## tetragonal Sc3In2Al in P4/mmm, no. 123
r²SCAN results
occupation n_3d per Sc atom: 1.9
E_F-referenced center of mass of the occupied Sc 3d partial DOS: -1.51 eV
occupation n_5s per In atom: 1.1
E_F-referenced center of mass of the occupied In 5s partial DOS: -5.95 eV
occupation n_5p per In atom: 2.4
E_F-referenced center of mass of the occupied In 5p partial DOS: -2.60 eV

## monoclinic InSeCl (indium selenochloride) in P21/c, no. 14
r2SCAN+rVV10 results
occupation n_5s per In atom: 1.0
occupied In 5s band center relative to the valence band maximum: -5.32 eV
occupation n_5p per In atom: 1.5
occupation n_4p per Se atom: 4.4
occupied Se 4p band center relative to the valence band maximum: -1.56 eV
occupation n_3p per Cl atom: 5.4